Computed values

We ran r2SCAN meta-GGA on Ba2P2O7 in Pnma (at 600 K) and found that its phonon thermal conductivity (κph) is 0.87 W m-1 K-1, its isotopically pure lattice thermal conductivity is 0.87 W m-1 K-1, its κ_lat (grain size 100 nm) is 0.80 W m-1 K-1, its lattice heat diffusivity is 0.40 mm²/s, its CV/V is 2.19 MJ/(m³ K) and its specific-heat-weighted anharmonic phonon linewidth in percent of frequency is 7.2. We ran r2SCAN meta-GGA on monoclinic Cd₂K₂O₃ in P2₁/c (at 300 kelvin) and found that its phonon thermal conductivity (κph) is 1.0 W m-1 K-1, its isotopically pure lattice thermal conductivity is 1.0 W m-1 K-1, its κ_lat (grain size 100 nm) is 0.96 W m-1 K-1, its lattice heat diffusivity is 0.49 mm²/s, its CV/V is 2.04 MJ/(m³ K) and its specific-heat-weighted anharmonic phonon linewidth in percent of frequency is 7.6. When orthorhombic silicon(IV) sulfide in Pna2₁ (at 300 kelvin) is calculated with r2SCAN meta-GGA, the κ_lat (a axis) is 7.0 W m-1 K-1, the b-axis lattice thermal conductivity is 5.6 W m-1 K-1 and the LTC along the c-axis is 8.6 W m-1 K-1. We ran r2SCAN meta-GGA on orthorhombic lithium magnesium germanate in Pmn2₁ (at 600 kelvin) and found that its phonon thermal conductivity (κph) is 8.4 W m-1 K-1, its isotopically pure lattice thermal conductivity is 8.6 W m-1 K-1, its κ_lat (grain size 100 nm) is 6.5 W m-1 K-1, its lattice heat diffusivity is 2.4 mm²/s, its CV/V is 3.50 MJ/(m³ K) and its specific-heat-weighted anharmonic phonon linewidth in percent of frequency is 2.4. When brownmillerite-type FeMnCa₂O₅ (at 600 kelvin) is calculated with r2SCAN+U, the phonon thermal conductivity (κph) is 2.5 W m-1 K-1, the isotopically pure lattice thermal conductivity is 2.6 W m-1 K-1, the κ_lat (grain size 100 nm) is 2.3 W m-1 K-1, the lattice heat diffusivity is 0.80 mm²/s, the CV/V is 3.16 MJ/(m³ K) and the specific-heat-weighted anharmonic phonon linewidth in percent of frequency is 5.9. We ran r2SCAN meta-GGA on orthorhombic dicalcium germanate in Fddd (at 300 kelvin) and found that its phonon thermal conductivity (κph) is 7.2 W m-1 K-1, its isotopically pure lattice thermal conductivity is 7.3 W m-1 K-1, its κ_lat (grain size 100 nm) is 5.0 W m-1 K-1, its lattice heat diffusivity is 3.1 mm²/s, its CV/V is 2.30 MJ/(m³ K) and its specific-heat-weighted anharmonic phonon linewidth in percent of frequency is 2.1. Measurements on Ca2GeO4 (cunyite, Pnma) find a thermal conductivity of 0.03 W/(cm K) (298 K, Cr4+-doped laser crystal). We ran r2SCAN meta-GGA on tetragonal indium orthophosphate in I4₁/amd (at 300 kelvin) and found that its phonon thermal conductivity (κph) is 7.8 W m-1 K-1, its isotopically pure lattice thermal conductivity is 7.8 W m-1 K-1, its κ_lat (grain size 100 nm) is 5.9 W m-1 K-1, its lattice heat diffusivity is 3.1 mm²/s, its CV/V is 2.52 MJ/(m³ K) and its specific-heat-weighted anharmonic phonon linewidth in percent of frequency is 1.8. When cubic RhSbSe in P2₁3 (at 300 kelvin) is calculated with r2SCAN meta-GGA, the phonon thermal conductivity (κph) is 16 W m-1 K-1, the isotopically pure lattice thermal conductivity is 17 W m-1 K-1, the κ_lat (grain size 100 nm) is 8.5 W m-1 K-1, the lattice heat diffusivity is 8.3 mm²/s, the CV/V is 1.94 MJ/(m³ K) and the specific-heat-weighted anharmonic phonon linewidth in percent of frequency is 0.25. We ran r2SCAN meta-GGA on Cs2Ni3S4 in Fmmm (at 600 K) and found that its phonon thermal conductivity (κph) is 1.4 W m-1 K-1, its isotopically pure lattice thermal conductivity is 1.4 W m-1 K-1, its κ_lat (grain size 100 nm) is 1.3 W m-1 K-1, its lattice heat diffusivity is 0.83 mm²/s, its CV/V is 1.65 MJ/(m³ K) and its specific-heat-weighted anharmonic phonon linewidth in percent of frequency is 3.1. When monoclinic MnZn₂Se₃ in Cc (at 300 kelvin) is calculated with r2SCAN meta-GGA, the phonon thermal conductivity (κph) is 11 W m-1 K-1, the isotopically pure lattice thermal conductivity is 12 W m-1 K-1, the κ_lat (grain size 100 nm) is 5.1 W m-1 K-1, the lattice heat diffusivity is 6.9 mm²/s, the CV/V is 1.67 MJ/(m³ K) and the specific-heat-weighted anharmonic phonon linewidth in percent of frequency is 1.1. When tetragonal Al₂SbTe₄ in P4/nnc (at 600 kelvin) is calculated with r2SCAN+rVV10, the phonon thermal conductivity (κph) is 0.91 W m-1 K-1, the isotopically pure lattice thermal conductivity is 0.92 W m-1 K-1, the κ_lat (grain size 100 nm) is 0.68 W m-1 K-1, the lattice heat diffusivity is 0.73 mm²/s, the CV/V is 1.25 MJ/(m³ K) and the specific-heat-weighted anharmonic phonon linewidth in percent of frequency is 2.9. When orthorhombic ZnCaBaP₂ in Cmc2₁ (at 600 kelvin) is calculated with r2SCAN+rVV10, the phonon thermal conductivity (κph) is 1.3 W m-1 K-1, the isotopically pure lattice thermal conductivity is 1.3 W m-1 K-1, the κ_lat (grain size 100 nm) is 1.1 W m-1 K-1, the lattice heat diffusivity is 0.87 mm²/s, the CV/V is 1.54 MJ/(m³ K) and the specific-heat-weighted anharmonic phonon linewidth in percent of frequency is 4.0. When tetragonal Pa₃Cs₄O₁₀ in I4/mmm (at 600 kelvin) is calculated with r2SCAN meta-GGA (remark: metallic, and in good metals electrons carry most of the heat; the lattice part leaves out scattering by electrons, so may be too high), the κ_lat (a axis) is 2.2 W m-1 K-1, the b-axis lattice thermal conductivity is 2.2 W m-1 K-1 and the LTC along the c-axis is 0.67 W m-1 K-1. We ran r2SCAN meta-GGA on tetragonal Ta₂BaK₂O₇ in I4/mmm (at 600 kelvin) and found that its phonon thermal conductivity (κph) is 3.1 W m-1 K-1, its isotopically pure lattice thermal conductivity is 3.1 W m-1 K-1, its κ_lat (grain size 100 nm) is 2.6 W m-1 K-1, its lattice heat diffusivity is 1.2 mm²/s, its CV/V is 2.65 MJ/(m³ K) and its specific-heat-weighted anharmonic phonon linewidth in percent of frequency is 4.7. We ran r2SCAN meta-GGA on cubic RuTaSb in F-43m (at 300 kelvin) and found that its phonon thermal conductivity (κph) is 22 W m-1 K-1, its isotopically pure lattice thermal conductivity is 23 W m-1 K-1, its κ_lat (grain size 100 nm) is 12 W m-1 K-1, its lattice heat diffusivity is 11 mm²/s, its CV/V is 2.01 MJ/(m³ K) and its specific-heat-weighted anharmonic phonon linewidth in percent of frequency is 0.49. We ran r2SCAN meta-GGA on rhombohedral In₂MgN₂ in R-3m (at 300 kelvin) and found that its κ_lat (a axis) is 9.9 W m-1 K-1, its b-axis lattice thermal conductivity is 9.9 W m-1 K-1 and its LTC along the c-axis is 9.2 W m-1 K-1. When tetragonal MgK₂H₄ in I4/mmm (at 300 kelvin) is calculated with r2SCAN meta-GGA, the κ_lat (a axis) is 11 W m-1 K-1, the b-axis lattice thermal conductivity is 11 W m-1 K-1 and the LTC along the c-axis is 5.1 W m-1 K-1. When monoclinic V₂MgO₂F₈ in C2/m (at 300 kelvin) is calculated with r2SCAN+rVV10, the phonon thermal conductivity (κph) is 1.9 W m-1 K-1, the isotopically pure lattice thermal conductivity is 2.0 W m-1 K-1, the κ_lat (grain size 100 nm) is 1.8 W m-1 K-1, the lattice heat diffusivity is 0.84 mm²/s, the CV/V is 2.32 MJ/(m³ K) and the specific-heat-weighted anharmonic phonon linewidth in percent of frequency is 4.1. We ran r2SCAN+rVV10 on orthorhombic ordered Hg₀.₅Zn₀.₅Te in Pna2₁ (at 300 kelvin) and found that its phonon thermal conductivity (κph) is 0.83 W m-1 K-1, its isotopically pure lattice thermal conductivity is 0.84 W m-1 K-1, its κ_lat (grain size 100 nm) is 0.57 W m-1 K-1, its lattice heat diffusivity is 0.65 mm²/s, its CV/V is 1.29 MJ/(m³ K) and its specific-heat-weighted anharmonic phonon linewidth in percent of frequency is 4.3. When tetragonal FeNiMg₃₀O₃₂ in P4/mmm (at 300 kelvin) is calculated with r2SCAN+U, the phonon thermal conductivity (κph) is 30 W m-1 K-1, the isotopically pure lattice thermal conductivity is 31 W m-1 K-1, the κ_lat (grain size 100 nm) is 13 W m-1 K-1, the lattice heat diffusivity is 9.1 mm²/s, the CV/V is 3.30 MJ/(m³ K) and the specific-heat-weighted anharmonic phonon linewidth in percent of frequency is 0.83. We ran r2SCAN meta-GGA on orthorhombic PdGeS in Pca2₁ (at 600 kelvin) and found that its phonon thermal conductivity (κph) is 8.3 W m-1 K-1, its isotopically pure lattice thermal conductivity is 8.5 W m-1 K-1, its κ_lat (grain size 100 nm) is 5.1 W m-1 K-1, its lattice heat diffusivity is 3.5 mm²/s, its CV/V is 2.34 MJ/(m³ K) and its specific-heat-weighted anharmonic phonon linewidth in percent of frequency is 1.1. We ran r2SCAN meta-GGA on Na2SrV4O12 in P4/nbm (at 300 K) and found that its κ_lat (a axis) is 1.7 W m-1 K-1, its b-axis lattice thermal conductivity is 1.7 W m-1 K-1 and its LTC along the c-axis is 1.7 W m-1 K-1. When trigonal Fe₃Sr₃SbSi₂O₁₄ in P321 (at 300 kelvin) is calculated with r2SCAN+U, the phonon thermal conductivity (κph) is 1.3 W m-1 K-1, the isotopically pure lattice thermal conductivity is 1.3 W m-1 K-1, the κ_lat (grain size 100 nm) is 1.2 W m-1 K-1, the lattice heat diffusivity is 0.57 mm²/s, the CV/V is 2.25 MJ/(m³ K) and the specific-heat-weighted anharmonic phonon linewidth in percent of frequency is 4.4. We ran r2SCAN meta-GGA on monoclinic SrCu₂Te₂O₆Cl₂ in P2₁ (at 300 kelvin) and found that its phonon thermal conductivity (κph) is 1.5 W m-1 K-1, its isotopically pure lattice thermal conductivity is 1.5 W m-1 K-1, its κ_lat (grain size 100 nm) is 1.2 W m-1 K-1, its lattice heat diffusivity is 0.73 mm²/s, its CV/V is 2.05 MJ/(m³ K) and its specific-heat-weighted anharmonic phonon linewidth in percent of frequency is 2.4.